We ran r²SCAN+rVV10 on C8H15N3S (P-1) and found that its unit cell volume (Z = 2) is 461.7 Å³.
We ran PET-MAD-S 1.6 (machine-learned potential) on InCuLaSr (F-43m) and found that its unit cell volume (16 atoms) is 455.4 Å³.
When TiSnNbSe6 (Cm) is calculated with PBE+D3(BJ), the cell volume is 404.8 Å³ and the number of formula units Z is 2.
When Zn<sub>4</sub>Cd<sub>3</sub>S<sub>3</sub>Te<sub>4</sub> (R3m) is calculated with PET-OMat-S (machine-learned potential), the cell volume (hexagonal axes) is 1179 Å³ and the number of formula units Z is 3.
We ran DFT (PBE) on ZrHf<sub>2</sub>O<sub>6</sub> (Immm) and found that its conventional cell volume is 197.5 Å³, its number of atoms in the cell is 18 and its volume per atom is 10.97 Å³.
We ran DFT (PBEsol) on Pt<sub>2</sub>FeMn<sub>3</sub> (P4/mmm) and found that its unit cell volume (Z = 1) is 77.88 Å³.
We ran DFT (PBEsol) on Ga<sub>2</sub>BSb<sub>3</sub> (P3m1) and found that its unit cell volume is 149.0 Å³ and its number of formula units Z is 1.
We ran PET-OMAD-S (machine-learned potential) on As<sub>9</sub>Se<sub>4</sub>S<sub>2</sub> (P-1) and found that its cell volume (15 atoms) is 320.7 Å³.
We ran BLYP+D3(BJ) on Ga4Se3S (R3m) and found that its conventional cell volume (hexagonal axes) is 571.7 Å³ and its number of formula units Z is 3.
When Sn<sub>2</sub>Ni<sub>4</sub>Mg<sub>3</sub> (P-3m1) is calculated with r2SCAN meta-GGA, the volume of the unit cell is 133.7 Å³, the number of atoms in the cell is 9 and the volume per atom is 14.85 Å³.
We ran optB88-vdW on Nb<sub>3</sub>SeTe<sub>8</sub> (C2/m) and found that its volume of the conventional unit cell (24 atoms) is 709.6 Å³.
When SnZrSe<sub>4</sub> (C2/m) is calculated with r²SCAN+D3(BJ), the unit cell volume (12 atoms) is 313.2 Å³.
When TaMoO4 (P2/c) is calculated with r2SCAN meta-GGA, the unit cell volume (12 atoms) is 137.6 Å³ and the volume per atom is 11.47 Å³.
When Ir<sub>4</sub>ScY (F-43m) is calculated with DFT (PBEsol), the unit-cell volume (Z = 4) is 407.7 Å³.
We ran r2SCAN meta-GGA on GaP (P42/mnm) and found that its cell volume is 170.8 Å³ and its number of formula units Z is 4.
We ran r2SCAN meta-GGA on HgCdS2 (R3m) and found that its volume of the conventional unit cell (hexagonal axes, 12 atoms) is 309.7 Å³.
When TaScH<sub>2</sub> (Pmmm) is calculated with PET-OMat-S (machine-learned potential), the unit cell volume (4 atoms) is 45.81 Å³ and the volume per atom is 11.45 Å³.
When Sc6GeS5 (C2/m) is calculated with DFT (PBEsol), the unit cell volume is 422.0 Å³ and the number of formula units Z is 2.
We ran HSE06+D3 on In<sub>2</sub>HgCu<sub>2</sub>S<sub>5</sub> (C222<sub>1</sub>) and found that its unit cell volume is 857.6 Å³, its number of formula units Z is 4 and its volume per atom is 21.44 Å³.
We ran r²SCAN+rVV10 on ordered Hf<sub>0.2</sub>Ti<sub>0.8</sub>Te<sub>2</sub> (P-3m1) and found that its conventional cell volume is 419.1 Å³, its number of atoms in the cell is 15 and its volume per atom is 27.94 Å³.
When Zn<sub>4</sub>Cd<sub>2</sub>Se<sub>3</sub>Te<sub>3</sub> (P3m1) is calculated with MS-B86bl, the cell volume is 337.3 Å³ and the number of atoms in the cell is 12.
We ran DFT (PBEsol) on Co<sub>2</sub>V (C2/m) and found that its conventional cell volume is 65.16 Å³ and its number of atoms in the cell is 6.
We ran SevenNet-0 (machine-learned potential) on ordered Hf<sub>1.5</sub>Zr<sub>0.5</sub>O (C2/m) and found that its unit cell volume (24 atoms) is 379.8 Å³ and its volume per atom is 15.83 Å³.
We ran PET-OMat-S (machine-learned potential) on NbAlPb<sub>2</sub>O<sub>6</sub> (Fm-3m) and found that its volume of the unit cell (40 atoms) is 499.7 Å³.